PBEsol predicts that Mo2Hf2CN3 (P3m1, trigonal) has a unit cell volume (8 atoms) of 87.01 Å³.